First-principles data

According to DFT-r2SCAN, CaYGa intermetallic (space group #62) has an EFG tensor eigenvalue Vzz for Ca of -0.57 ×10²¹ V/m², a calcium electric field gradient (EFG) asymmetry parameter of 0.13, a magnitude of the Ca quadrupole coupling constant of 0.566 MHz, a maximum calcium nuclear quadrupole resonance (NQR) frequency of 0.121 MHz, an EFG tensor eigenvalue Vzz for Y of 3.56 ×10²¹ V/m² and an yttrium electric field gradient (EFG) asymmetry parameter of 0.19. At the r²SCAN+rVV10 level, C9H8ClCoN3O3 (space group #9) shows an EFG tensor eigenvalue Vzz for Co of -12.5 ×10²¹ V/m², a cobalt electric field gradient (EFG) asymmetry parameter of 0.89, a magnitude of the Co quadrupole coupling constant of 127 MHz, a maximum cobalt nuclear quadrupole resonance (NQR) frequency of 24.9 MHz, an EFG tensor eigenvalue Vzz for Cl of -4.78 ×10²¹ V/m² and a chlorine electric field gradient (EFG) asymmetry parameter of 0.98. According to DFT-r2SCAN, ZnInAlS4 (space group I-4) has an EFG tensor eigenvalue Vzz for S of -8.69 ×10²¹ V/m², a sulfur electric field gradient (EFG) asymmetry parameter of 0.54, a magnitude of the S quadrupole coupling constant of 14.6 MHz and a maximum sulfur nuclear quadrupole resonance (NQR) frequency of 7.64 MHz. According to DFT-r2SCAN, Sc2MgPt4Al intermetallic (space group #123) has an EFG tensor eigenvalue Vzz for Mg of 0.71 ×10²¹ V/m², a magnesium electric field gradient (EFG) asymmetry parameter of 0.00, a magnitude of the Mg quadrupole coupling constant of 3.40 MHz, a maximum magnesium nuclear quadrupole resonance (NQR) frequency of 1.02 MHz, an EFG tensor eigenvalue Vzz for Al of -0.18 ×10²¹ V/m² and an aluminum electric field gradient (EFG) asymmetry parameter of 0.00. At the r²SCAN+rVV10 level, C18H20Ag2N4O6S2 (space group P-1) shows an EFG tensor eigenvalue Vzz for Ag of 17.1 ×10²¹ V/m², a silver electric field gradient (EFG) asymmetry parameter of 0.86, an EFG tensor eigenvalue Vzz for S of 2.26 ×10²¹ V/m², a sulfur electric field gradient (EFG) asymmetry parameter of 0.33, a magnitude of the S quadrupole coupling constant of 3.79 MHz and a maximum sulfur nuclear quadrupole resonance (NQR) frequency of 1.93 MHz. At the r²SCAN+rVV10 level, PbCdOF2 (space group #63) shows an EFG tensor eigenvalue Vzz for Pb of 31.5 ×10²¹ V/m², a lead electric field gradient (EFG) asymmetry parameter of 0.40, an EFG tensor eigenvalue Vzz for Cd of -18.1 ×10²¹ V/m², a cadmium electric field gradient (EFG) asymmetry parameter of 0.44, an EFG tensor eigenvalue Vzz for O of 1.72 ×10²¹ V/m² and an oxygen electric field gradient (EFG) asymmetry parameter of 0.60. At the DFT-r2SCAN level, Mg3Ga4Al intermetallic (space group #51) shows an EFG tensor eigenvalue Vzz for Al of 0.22 ×10²¹ V/m², an aluminum electric field gradient (EFG) asymmetry parameter of 0.71, a magnitude of the Al quadrupole coupling constant of 0.791 MHz and a maximum aluminum nuclear quadrupole resonance (NQR) frequency of 0.219 MHz. According to DFT-r2SCAN, Ba3Ca2Au2 (space group C2/m) has an EFG tensor eigenvalue Vzz for Ca of 1.80 ×10²¹ V/m², a calcium electric field gradient (EFG) asymmetry parameter of 0.43, a magnitude of the Ca quadrupole coupling constant of 1.77 MHz and a maximum calcium nuclear quadrupole resonance (NQR) frequency of 0.373 MHz. According to DFT-r2SCAN, calcium iron iridium silicide (CaFeIrSi2) (space group #119) has an EFG tensor eigenvalue Vzz for Ca of -1.95 ×10²¹ V/m², a calcium electric field gradient (EFG) asymmetry parameter of 0.19, a magnitude of the Ca quadrupole coupling constant of 1.92 MHz, a maximum calcium nuclear quadrupole resonance (NQR) frequency of 0.410 MHz, an EFG tensor eigenvalue Vzz for Fe of 2.01 ×10²¹ V/m² and an iron electric field gradient (EFG) asymmetry parameter of 0.40. At the DFT-r2SCAN level, tantalum manganese silicide (Ta2Mn3Si) (space group #194) shows an EFG tensor eigenvalue Vzz for Ta of -2.29 ×10²¹ V/m², a tantalum electric field gradient (EFG) asymmetry parameter of 0.00, a magnitude of the Ta quadrupole coupling constant of 175 MHz, a maximum tantalum nuclear quadrupole resonance (NQR) frequency of 37.6 MHz, an EFG tensor eigenvalue Vzz for Mn of -4.11 ×10²¹ V/m² and a manganese electric field gradient (EFG) asymmetry parameter of 0.65. According to DFT-r2SCAN, Ag4Bi2O5 (space group Pnna) has an EFG tensor eigenvalue Vzz for Bi of -52.9 ×10²¹ V/m², a bismuth electric field gradient (EFG) asymmetry parameter of 0.59, a magnitude of the Bi quadrupole coupling constant of 540 MHz and a maximum bismuth nuclear quadrupole resonance (NQR) frequency of 87.5 MHz. At the DFT-r2SCAN level, calcium yttrium rhodium germanide (CaYRhGe2) (space group #12) shows an EFG tensor eigenvalue Vzz for Ca of -1.35 ×10²¹ V/m², a calcium electric field gradient (EFG) asymmetry parameter of 0.28, a magnitude of the Ca quadrupole coupling constant of 1.33 MHz, a maximum calcium nuclear quadrupole resonance (NQR) frequency of 0.283 MHz, an EFG tensor eigenvalue Vzz for Y of 0.62 ×10²¹ V/m² and an yttrium electric field gradient (EFG) asymmetry parameter of 0.28. According to DFT-r2SCAN, NaAlNb(PO4)3 (space group R3c) has an EFG tensor eigenvalue Vzz for Na of -1.01 ×10²¹ V/m², a sodium electric field gradient (EFG) asymmetry parameter of 0.00, a magnitude of the Na quadrupole coupling constant of 2.54 MHz, a maximum sodium nuclear quadrupole resonance (NQR) frequency of 1.27 MHz, an EFG tensor eigenvalue Vzz for Al of -0.063 ×10²¹ V/m² and an aluminum electric field gradient (EFG) asymmetry parameter of 0.00. At the r²SCAN+rVV10 level, NaLi2VSe4 (space group I-42m) shows an EFG tensor eigenvalue Vzz for Na of 0.75 ×10²¹ V/m², a sodium electric field gradient (EFG) asymmetry parameter of 0.00, a magnitude of the Na quadrupole coupling constant of 1.89 MHz, a maximum sodium nuclear quadrupole resonance (NQR) frequency of 0.946 MHz, an EFG tensor eigenvalue Vzz for Li of 0.072 ×10²¹ V/m² and a lithium electric field gradient (EFG) asymmetry parameter of 0.00. At the r²SCAN+rVV10 level, Ba2In3Bi2 intermetallic (space group #12) shows an EFG tensor eigenvalue Vzz for Ba of 1.89 ×10²¹ V/m², a barium electric field gradient (EFG) asymmetry parameter of 0.14, a magnitude of the Ba quadrupole coupling constant of 10.8 MHz, a maximum barium nuclear quadrupole resonance (NQR) frequency of 5.42 MHz, an EFG tensor eigenvalue Vzz for Bi of 48.9 ×10²¹ V/m² and a bismuth electric field gradient (EFG) asymmetry parameter of 0.58. At the DFT-r2SCAN level, Fe2CuGa intermetallic (space group #123) shows an EFG tensor eigenvalue Vzz for Fe of 4.05 ×10²¹ V/m², an iron electric field gradient (EFG) asymmetry parameter of 0.92, an EFG tensor eigenvalue Vzz for Cu of -4.88 ×10²¹ V/m², a copper electric field gradient (EFG) asymmetry parameter of 0.00, a magnitude of the Cu quadrupole coupling constant of 26.0 MHz and a maximum copper nuclear quadrupole resonance (NQR) frequency of 13.0 MHz. At the DFT-r2SCAN level, YCoAl2 intermetallic (space group #65) shows an EFG tensor eigenvalue Vzz for Y of 3.59 ×10²¹ V/m², an yttrium electric field gradient (EFG) asymmetry parameter of 0.07, an EFG tensor eigenvalue Vzz for Co of -5.18 ×10²¹ V/m², a cobalt electric field gradient (EFG) asymmetry parameter of 0.12, a magnitude of the Co quadrupole coupling constant of 52.6 MHz and a maximum cobalt nuclear quadrupole resonance (NQR) frequency of 11.3 MHz. According to r²SCAN+rVV10, Ba3La3MgSe8 (space group R-3m) has an EFG tensor eigenvalue Vzz for Ba of -6.66 ×10²¹ V/m², a barium electric field gradient (EFG) asymmetry parameter of 0.15, a magnitude of the Ba quadrupole coupling constant of 38.0 MHz, a maximum barium nuclear quadrupole resonance (NQR) frequency of 19.1 MHz, an EFG tensor eigenvalue Vzz for La of -5.01 ×10²¹ V/m² and a lanthanum electric field gradient (EFG) asymmetry parameter of 0.55. According to DFT-r2SCAN, RhPd3Pt8 intermetallic (space group #1) has an EFG tensor eigenvalue Vzz for Rh of 0.61 ×10²¹ V/m². According to DFT-r2SCAN, Ti3TaNi12 (space group P4/mmm) has an EFG tensor eigenvalue Vzz for Ta of 3.31 ×10²¹ V/m², a tantalum electric field gradient (EFG) asymmetry parameter of 0.00, a magnitude of the Ta quadrupole coupling constant of 254 MHz and a maximum tantalum nuclear quadrupole resonance (NQR) frequency of 54.4 MHz. According to DFT-r2SCAN, RaGa(BO3)F2 (space group P63/m) has an EFG tensor eigenvalue Vzz for B of 2.54 ×10²¹ V/m², a boron electric field gradient (EFG) asymmetry parameter of 0.00, a magnitude of the B quadrupole coupling constant of 2.50 MHz, a maximum boron nuclear quadrupole resonance (NQR) frequency of 1.25 MHz, an EFG tensor eigenvalue Vzz for O of 7.47 ×10²¹ V/m² and an oxygen electric field gradient (EFG) asymmetry parameter of 0.00. According to DFT-r2SCAN, Ba2Ag3ZnAl4 intermetallic (space group #115) has an EFG tensor eigenvalue Vzz for Ba of 2.12 ×10²¹ V/m², a barium electric field gradient (EFG) asymmetry parameter of 0.30, a magnitude of the Ba quadrupole coupling constant of 12.1 MHz, a maximum barium nuclear quadrupole resonance (NQR) frequency of 6.14 MHz, an EFG tensor eigenvalue Vzz for Zn of -1.09 ×10²¹ V/m² and a zinc electric field gradient (EFG) asymmetry parameter of 0.00. At the DFT-r2SCAN level, NbCo4Ir (space group F-43m) shows an EFG tensor eigenvalue Vzz for Nb of 0.00 ×10²¹ V/m², an EFG tensor eigenvalue Vzz for Co of -4.70 ×10²¹ V/m², a cobalt electric field gradient (EFG) asymmetry parameter of 0.00, a magnitude of the Co quadrupole coupling constant of 47.7 MHz, a maximum cobalt nuclear quadrupole resonance (NQR) frequency of 10.2 MHz and an EFG tensor eigenvalue Vzz for Ir of 0.00 ×10²¹ V/m². According to DFT-r2SCAN, Sc8CP3Te3 (space group R-3m) has an EFG tensor eigenvalue Vzz for C of 0.15 ×10²¹ V/m², a carbon electric field gradient (EFG) asymmetry parameter of 0.00, an EFG tensor eigenvalue Vzz for P of -1.18 ×10²¹ V/m², a phosphorus electric field gradient (EFG) asymmetry parameter of 0.53, an EFG tensor eigenvalue Vzz for Te of 7.54 ×10²¹ V/m² and a tellurium electric field gradient (EFG) asymmetry parameter of 0.61.